First-principles data

Compound, Space group, Case, Functional, Remark, Substitution energy [eV]
α-RbN3, -, "point defect Na_Rb, 1-in-8 replacement", DFT-PBEsol, doubtful: the cell isn't fully relaxed, 0.6
monoclinic ordered In0.4Al0.6As0.4Sb0.6, Cm, "point defect Si_As (next to 1 Al and 3 In), 1-in-6 replacement", DFT-HSE06, doubtful: it includes the strain energy of another functional's geometry, 2.0
Ti3Pt, Pm-3n, "Fe substituting for Ti, 1 in 24", MACE-MPA-0 (machine-learned potential), -, 0.5
monoclinic ScBiS3, P21/m, "point defect Sb_S (next to 3 Bi), 1-in-24 replacement", MACE-MPA-0 (machine-learned potential), -, 1.2
Cu3Au-type PtCu3, -, "point defect Sc_Pt, 1-in-8 replacement", SG4, doubtful: it includes the strain energy of another functional's geometry, -0.1
trigonal ordered Cd0.375Zn0.625S0.75Te0.25, P3m1, "point defect I_S (site 2 of 6), 1-in-18 replacement", DFT-r2SCAN, -, 1.9
Y4AsSe3, Cmmm, "S substituting for Se (site 1 of 2), 1 in 12", DFT-PBEsol, -, -0.4
MgZn5Te6, P3m1, "As substituting for Te (site 5 of 6), 1 in 18", DFT-r2SCAN, -, 1.4
trigonal MgI2, P3m1, "point defect Te_I (site 3 of 6), 1-in-24 replacement", r2SCAN+D4, -, 2.4
cubic BaIrGe, P213, "point defect Ca_Ba, 1-in-8 replacement", DFT-HSE06, -, 0.0
orthorhombic Sr2HfS4, Pbam, "point defect Te_S (next to 2 Hf), 1-in-16 replacement", DFT-HSE06, doubtful: it includes the strain energy of another functional's geometry, 1.1
L12 TaCo3, Pm-3m, "point defect Re_Co, 1-in-24 replacement", MACE-MPA-0 (machine-learned potential), -, 0.8
tetragonal In4NPAs2, P-42m, "point defect Si_As, 1-in-8 replacement", DFT-PBEsol, -, 1.4
ilmenite-type MgGeO3, -, "point defect Te_Mg, 1-in-8 replacement", rev-vdW-DF2, doubtful: it includes the strain energy of another functional's geometry, 8.9
triclinic In5GaSb6, P1, "point defect Pb_In (site 2 of 3), 1-in-15 replacement", MS0, doubtful: it includes the strain energy of another functional's geometry, 0.8
Zr3V3C, Fd-3m, "N substituting for C, 1 in 4", DFT-r2SCAN, -, -2.4